DFT results

When hole transport in C$_{26}$H$_{32}$N$_4$O$_8$Zn (P-1) is calculated with HSE06 with spin–orbit coupling (remark: The holes are so heavy that they may hop rather than move in bands, which the calculation assumes), the highest power factor over relaxation time (300 K) is 1.7 ×10¹⁰ W/(m K² s), the highest power factor over relaxation time (600 K) is 0.97 ×10¹⁰ W/(m K² s) and the highest power factor over relaxation time (900 K) is 0.68 ×10¹⁰ W/(m K² s). We ran r2SCAN with spin–orbit coupling on electron carriers in PbP$_7$ (P2$_1$/c) (remark: The undoped crystal's own electrons and holes change the coefficient by 10 μV/K or more up to 10¹⁹ per cm³ at 900 K, and the second set's often at heavier doping and lower temperature too. Those values hang on the gap, and on giving electrons and holes the same relaxation time. r2SCAN usually makes a gap too narrow. HSE06 gives these bands a gap of 1.21 eV) and found that its highest power factor over relaxation time (300 K) is 9.5 ×10¹⁰ W/(m K² s), its highest power factor over relaxation time (600 K) is 18 ×10¹⁰ W/(m K² s) and its highest power factor over relaxation time (900 K) is 25 ×10¹⁰ W/(m K² s). When electrons in ZrO2 (Pca21) is calculated with HSE06 with spin–orbit coupling, the highest power factor over relaxation time (300 K) is 29 ×10¹⁰ W/(m K² s), the highest power factor over relaxation time (600 K) is 53 ×10¹⁰ W/(m K² s) and the highest power factor over relaxation time (900 K) is 65 ×10¹⁰ W/(m K² s). We ran r2SCAN with spin–orbit coupling on hole transport in YSc$_5$N$_6$ (C2/m) (remark: The undoped crystal's own electrons and holes change the coefficient by 10 μV/K or more up to 10¹⁹ per cm³ at 600 K and up to 10²⁰ at 900 K, and the second set's often at heavier doping and lower temperature too. Those values, of which some even have their sign reversed, hang on the gap, and on giving electrons and holes the same relaxation time. r2SCAN usually makes a gap too narrow. HSE06 gives these bands a gap of 0.94 eV) and found that its highest power factor over relaxation time (300 K) is 9.7 ×10¹⁰ W/(m K² s), its highest power factor over relaxation time (600 K) is 27 ×10¹⁰ W/(m K² s) and its highest power factor over relaxation time (900 K) is 51 ×10¹⁰ W/(m K² s). When hole transport in antimonselite (antimony selenide) is calculated with HSE06 with spin–orbit coupling, the highest power factor over relaxation time (300 K) is 11 ×10¹⁰ W/(m K² s), the highest power factor over relaxation time (600 K) is 20 ×10¹⁰ W/(m K² s) and the highest power factor over relaxation time (900 K) is 31 ×10¹⁰ W/(m K² s). When holes in AgP3O8 (C2/m) is calculated with HSE06 with spin–orbit coupling (remark: The holes are so heavy that they may hop rather than move in bands, which the calculation assumes), the highest power factor over relaxation time (300 K) is 12 ×10¹⁰ W/(m K² s), the highest power factor over relaxation time (600 K) is 11 ×10¹⁰ W/(m K² s) and the highest power factor over relaxation time (900 K) is 8.7 ×10¹⁰ W/(m K² s). When electron carriers in Hg$_5$Se$_4$S (R3m) is calculated with r2SCAN with spin–orbit coupling (remark: The undoped crystal's own electrons and holes change the coefficient by 10 μV/K or more up to 10¹⁸ per cm³ at 300 K, up to 10¹⁹ at 600 K and up to 10¹⁹ at 900 K, and the second set's often at heavier doping and lower temperature too. Those values hang on the overlap, and on giving electrons and holes the same relaxation time. r2SCAN can close a real gap), the highest power factor over relaxation time (300 K) is 1.3 ×10¹⁰ W/(m K² s), the highest power factor over relaxation time (600 K) is 3.2 ×10¹⁰ W/(m K² s) and the highest power factor over relaxation time (900 K) is 5.2 ×10¹⁰ W/(m K² s). When electron carriers in Zn$_2$GeF$_6$ (P-31m) is calculated with HSE06 with spin–orbit coupling, the highest power factor over relaxation time (with a coefficient of at least 100 microvolt per K, 900 K) is 17 ×10¹⁰ W/(m K² s). When hole transport in Bi$_3$NbO$_7$ (C222$_1$) is calculated with HSE06 with spin–orbit coupling, the highest power factor over relaxation time (300 K) is 15 ×10¹⁰ W/(m K² s), the highest power factor over relaxation time (600 K) is 20 ×10¹⁰ W/(m K² s) and the highest power factor over relaxation time (900 K) is 21 ×10¹⁰ W/(m K² s). When electron carriers in β-lithium boron nitride is calculated with r2SCAN with spin–orbit coupling, the highest power factor over relaxation time (300 K) is 9.0 ×10¹⁰ W/(m K² s), the highest power factor over relaxation time (600 K) is 23 ×10¹⁰ W/(m K² s) and the highest power factor over relaxation time (900 K) is 40 ×10¹⁰ W/(m K² s). When hole transport in ScRhSi$_2$ (Pnma) is calculated with HSE06 with spin–orbit coupling, the highest power factor over relaxation time (300 K) is 0.040 ×10¹⁰ W/(m K² s), the highest power factor over relaxation time (600 K) is 0.56 ×10¹⁰ W/(m K² s) and the highest power factor over relaxation time (900 K) is 1.6 ×10¹⁰ W/(m K² s). When hole transport in BaSi(AsO$_4$)$_2$ (C2/m) is calculated with HSE06 with spin–orbit coupling, the highest power factor over relaxation time (300 K) is 17 ×10¹⁰ W/(m K² s), the highest power factor over relaxation time (600 K) is 29 ×10¹⁰ W/(m K² s) and the highest power factor over relaxation time (900 K) is 35 ×10¹⁰ W/(m K² s). We ran HSE06 with spin–orbit coupling on hole transport in barium metatantalate (P-31m) and found that its highest power factor over relaxation time (300 K) is 7.7 ×10¹⁰ W/(m K² s), its highest power factor over relaxation time (600 K) is 22 ×10¹⁰ W/(m K² s) and its highest power factor over relaxation time (900 K) is 31 ×10¹⁰ W/(m K² s). When electron carriers in chalcopyrite BeGeAs$_2$ is calculated with HSE06 with spin–orbit coupling, the highest power factor over relaxation time (300 K) is 11 ×10¹⁰ W/(m K² s), the highest power factor over relaxation time (600 K) is 42 ×10¹⁰ W/(m K² s) and the highest power factor over relaxation time (900 K) is 88 ×10¹⁰ W/(m K² s). When electron carriers in CdSbS$_2$Br (C2/m) is calculated with r2SCAN with spin–orbit coupling, the highest power factor over relaxation time (300 K) is 14 ×10¹⁰ W/(m K² s), the highest power factor over relaxation time (600 K) is 26 ×10¹⁰ W/(m K² s) and the highest power factor over relaxation time (900 K) is 33 ×10¹⁰ W/(m K² s). When electron carriers in CuAuSe$_4$ (P2$_1$/m) is calculated with r2SCAN with spin–orbit coupling (remark: The undoped crystal's own electrons and holes change the coefficient by 10 μV/K or more up to 10¹⁸ per cm³ at 300 K, up to 10¹⁹ at 600 K and up to 10²⁰ at 900 K, and the second set's often at heavier doping and lower temperature too. Those values hang on the gap, and on giving electrons and holes the same relaxation time. r2SCAN usually makes a gap too narrow. HSE06 gives these bands a gap of 0.52 eV), the highest power factor over relaxation time (with a coefficient of at least 100 microvolt per K, 600 K) is 11 ×10¹⁰ W/(m K² s) and the highest power factor over relaxation time (with a coefficient of at least 100 microvolt per K, 900 K) is 24 ×10¹⁰ W/(m K² s). We ran HSE06 with spin–orbit coupling on electrons in Ag2In2SiS6 (Cc) and found that its highest power factor over relaxation time (300 K) is 2.0 ×10¹⁰ W/(m K² s), its highest power factor over relaxation time (600 K) is 5.5 ×10¹⁰ W/(m K² s) and its highest power factor over relaxation time (900 K) is 9.8 ×10¹⁰ W/(m K² s). When electron carriers in InSbS$_3$ (Pnma) is calculated with HSE06 with spin–orbit coupling, the highest power factor over relaxation time (300 K) is 6.3 ×10¹⁰ W/(m K² s), the highest power factor over relaxation time (600 K) is 15 ×10¹⁰ W/(m K² s) and the highest power factor over relaxation time (900 K) is 25 ×10¹⁰ W/(m K² s). When hole transport in BaYAgTe$_3$ (Cmcm) is calculated with HSE06 with spin–orbit coupling, the highest power factor over relaxation time (300 K) is 3.6 ×10¹⁰ W/(m K² s), the highest power factor over relaxation time (600 K) is 12 ×10¹⁰ W/(m K² s) and the highest power factor over relaxation time (900 K) is 21 ×10¹⁰ W/(m K² s). We ran hybrid DFT (HSE06) on electron carriers in PrPt$_3$B (P4mm) and found that its highest power factor over relaxation time (300 K) is 0.086 ×10¹⁰ W/(m K² s), its highest power factor over relaxation time (600 K) is 0.40 ×10¹⁰ W/(m K² s) and its highest power factor over relaxation time (900 K) is 0.69 ×10¹⁰ W/(m K² s). When hole transport in Zn$_3$Se$_2$S (Cc) is calculated with HSE06 with spin–orbit coupling, the highest power factor over relaxation time (with a coefficient of at least 100 microvolt per K, 300 K) is 7.5 ×10¹⁰ W/(m K² s) and the highest power factor over relaxation time (with a coefficient of at least 100 microvolt per K, 600 K) is 29 ×10¹⁰ W/(m K² s). We ran HSE06 with spin–orbit coupling on hole transport in Ag$_2$CdSnTe$_3$S (Cm) and found that its highest power factor over relaxation time (300 K) is 11 ×10¹⁰ W/(m K² s), its highest power factor over relaxation time (600 K) is 30 ×10¹⁰ W/(m K² s) and its highest power factor over relaxation time (900 K) is 47 ×10¹⁰ W/(m K² s). We ran r2SCAN with spin–orbit coupling on electrons in tetragonal ZrOS (P4/nmm) and found that its highest power factor over relaxation time (300 K) is 3.1 ×10¹⁰ W/(m K² s), its highest power factor over relaxation time (600 K) is 8.5 ×10¹⁰ W/(m K² s) and its highest power factor over relaxation time (900 K) is 15 ×10¹⁰ W/(m K² s). We ran r2SCAN with spin–orbit coupling on hole transport in Ga$_2$SiSe (I-42d) and found that its highest power factor over relaxation time (with a coefficient of at least 100 microvolt per K, 300 K) is 17 ×10¹⁰ W/(m K² s). When holes in Ru2Ge3 (Pbcn) is calculated with r2SCAN with spin–orbit coupling (remark: The undoped crystal's own electrons and holes change the coefficient by 10 μV/K or more up to 10¹⁸ per cm³ at 600 K and up to 10¹⁹ at 900 K, and the second set's often at heavier doping and lower temperature too. Those values hang on the gap, and on giving electrons and holes the same relaxation time. In the DFT code and without spin-orbit coupling, HSE06 gives these bands a gap of 0.87 eV), the highest power factor over relaxation time (300 K) is 2.5 ×10¹⁰ W/(m K² s), the highest power factor over relaxation time (600 K) is 6.5 ×10¹⁰ W/(m K² s) and the highest power factor over relaxation time (900 K) is 11 ×10¹⁰ W/(m K² s). We ran r2SCAN with spin–orbit coupling on electron carriers in C$_2$H$_{10}$Li$_2$N$_2$O$_8$S$_2$ (C2/c) and found that its highest power factor over relaxation time (300 K) is 5.4 ×10¹⁰ W/(m K² s), its highest power factor over relaxation time (600 K) is 13 ×10¹⁰ W/(m K² s) and its highest power factor over relaxation time (900 K) is 21 ×10¹⁰ W/(m K² s). When electron carriers in Ca$_2$GaAlO$_5$ (Ima2) is calculated with HSE06 with spin–orbit coupling, the highest power factor over relaxation time (300 K) is 2.7 ×10¹⁰ W/(m K² s), the highest power factor over relaxation time (600 K) is 7.5 ×10¹⁰ W/(m K² s) and the highest power factor over relaxation time (900 K) is 13 ×10¹⁰ W/(m K² s). When electron carriers in Ba$_2$MgP$_2$ (Cmc2$_1$) is calculated with HSE06 with spin–orbit coupling, the highest power factor over relaxation time (with a coefficient of at least 100 microvolt per K, 300 K) is 3.6 ×10¹⁰ W/(m K² s), the highest power factor over relaxation time (with a coefficient of at least 100 microvolt per K, 600 K) is 11 ×10¹⁰ W/(m K² s) and the highest power factor over relaxation time (with a coefficient of at least 100 microvolt per K, 900 K) is 31 ×10¹⁰ W/(m K² s). We ran r2SCAN with spin–orbit coupling on electrons in CaB4O6F2 (P-1) and found that its highest power factor over relaxation time (300 K) is 3.5 ×10¹⁰ W/(m K² s), its highest power factor over relaxation time (600 K) is 9.6 ×10¹⁰ W/(m K² s) and its highest power factor over relaxation time (900 K) is 17 ×10¹⁰ W/(m K² s). We ran r2SCAN with spin–orbit coupling on electron carriers in bismuth tetratitanate (C2/m) and found that its highest power factor over relaxation time (300 K) is 9.0 ×10¹⁰ W/(m K² s), its highest power factor over relaxation time (600 K) is 20 ×10¹⁰ W/(m K² s) and its highest power factor over relaxation time (900 K) is 27 ×10¹⁰ W/(m K² s). When electrons in SrGeO3 (Pm-3m) is calculated with HSE06 with spin–orbit coupling, the highest power factor over relaxation time (300 K) is 1.8 ×10¹⁰ W/(m K² s), the highest power factor over relaxation time (600 K) is 5.1 ×10¹⁰ W/(m K² s) and the highest power factor over relaxation time (900 K) is 9.3 ×10¹⁰ W/(m K² s). When holes in C2H3KN8O2 (P-1) is calculated with r2SCAN with spin–orbit coupling (remark: The holes are so heavy that they may hop rather than move in bands, which the calculation assumes), the highest power factor over relaxation time (300 K) is 3.7 ×10¹⁰ W/(m K² s), the highest power factor over relaxation time (600 K) is 3.5 ×10¹⁰ W/(m K² s) and the highest power factor over relaxation time (900 K) is 2.9 ×10¹⁰ W/(m K² s).